First-principles data

In$_4$NAs$_3$ (#38) was studied in HSE06, where its unit-cell volume equals 396.2 Å³, its number of atoms in the cell equals 16 and its volume per atom equals 24.76 Å³.